1. tetragonal La2CeO4Se (P4/mmm): r2SCAN density 6.55 g/cm³, energy above competing phases 14 meV/atom, cohesive energy 6.72 eV/atom
2. monoclinic KBF4 (Cc): PBE density 2.10 g/cm³, energy above competing phases 6 meV/atom, cohesive energy 4.98 eV/atom; vs observed: KBF4 (orthorhombic, Pnma): density = 2.498 g/cm³
3. monoclinic LiAgHgO2 (Cc): r2SCAN density 7.39 g/cm³, cohesive energy 2.91 eV/atom
4. tetragonal Ba3Nb4O12 (P4/mmm): r2SCAN density 6.10 g/cm³, energy above competing phases 5 meV/atom, cohesive energy 6.58 eV/atom
5. rhombohedral CrCl3 (R-3c): PBE density 3.11 g/cm³, cohesive energy 3.14 eV/atom; vs observed: CrCl3 (hexagonal): density = 2.87 g/cm³ (298 K); CrCl3 (phase not stated): cohesive energy = 3.19 eV per atom (heats of formation)
6. tetragonal Ta2O5 (I-4): r2SCAN density 7.66 g/cm³, energy above competing phases -108 meV/atom, cohesive energy 7.39 eV/atom; vs observed: Ta2O5 (orthorhombic): density = 8 g/cm³; Ta2O5 (phase not stated): cohesive energy = 7.16 eV per atom (atomization enthalpy at 298 K, from measured heats, thermochemical cycle)
7. tetragonal BaPd2Si2 (I4/mmm): PBE density 6.22 g/cm³, energy above competing phases 54 meV/atom, cohesive energy 4.34 eV/atom, states at Fermi level 0.58 per eV per atom
8. cubic LuF3 (Pm-3m): r2SCAN density 4.96 g/cm³, cohesive energy 6.05 eV/atom; vs observed: LuF3 (Pnma): density = 8.3 g/cm³
9. monoclinic FePSe (P2_1/c): r2SCAN density 6.36 g/cm³, energy above competing phases 121 meV/atom, cohesive energy 3.79 eV/atom; vs observed: density = 6.2 g/cm³ (arsenopyrite type, 298 K, X-ray density)
10. monoclinic Ho2CrO6 (P2_1/m): r2SCAN density 6.75 g/cm³, energy above competing phases -43 meV/atom
11. monoclinic ordered NiGe0.5Si0.5 (P2_1/m): PBE density 6.98 g/cm³, energy above competing phases 12 meV/atom, cohesive energy 4.85 eV/atom, states at Fermi level 0.30 per eV per atom
12. rhombohedral Nb2VC2 (R-3m): r2SCAN density 7.20 g/cm³, energy above competing phases 84 meV/atom, cohesive energy 7.11 eV/atom, states at Fermi level 0.38 per eV per atom
13. cubic Ti2MoAl (Fm-3m): r2SCAN density 5.72 g/cm³, cohesive energy 5.00 eV/atom, states at Fermi level 0.736 per eV per atom
14. tetragonal Ba5TlGe2 (I4/mcm): r2SCAN density 5.27 g/cm³
15. cubic Mg2Sn: r2SCAN density 3.60 g/cm³, energy above competing phases -65 meV/atom, cohesive energy 2.49 eV/atom; vs observed: density = 3.53 g/cm³ (antifluorite)
16. tetragonal LaMnNS (P4/nmm): r²SCAN+rVV10 density 5.10 g/cm³, energy above competing phases 465 meV/atom, cohesive energy 5.07 eV/atom, states at Fermi level 0.71 per eV per atom
17. cubic LiCa2Tl (Fm-3m): r2SCAN density 4.26 g/cm³, energy above competing phases -18 meV/atom, cohesive energy 2.32 eV/atom, states at Fermi level 0.50 per eV per atom
18. TmP5 (P21/m): r2SCAN density 4.51 g/cm³
19. hexagonal MgCo6P4 (P-6m2): r2SCAN density 6.79 g/cm³, cohesive energy 4.50 eV/atom, states at Fermi level 0.40 per eV per atom
20. RbInBr3 (R-3): r²SCAN+rVV10 density 4.10 g/cm³, energy above competing phases 43 meV/atom, cohesive energy 2.94 eV/atom
21. orthorhombic ZrMn6Ge6 (Immm): r2SCAN density 7.69 g/cm³, energy above competing phases 21 meV/atom, cohesive energy 3.98 eV/atom, states at Fermi level 0.35 per eV per atom
22. monoclinic Cu3Mn2Cl10 (C2/m): r2SCAN density 3.52 g/cm³, energy above competing phases 62 meV/atom, cohesive energy 3.11 eV/atom, states at Fermi level 0.54 per eV per atom
23. LaCoSi (P4/nmm): r2SCAN density 6.18 g/cm³, energy above competing phases -68 meV/atom, cohesive energy 5.08 eV/atom, states at Fermi level 0.27 per eV per atom
24. orthorhombic GdCo2RuB2 (Cmmm): r2SCAN density 9.38 g/cm³, energy above competing phases 35 meV/atom, cohesive energy 5.77 eV/atom, states at Fermi level 0.46 per eV per atom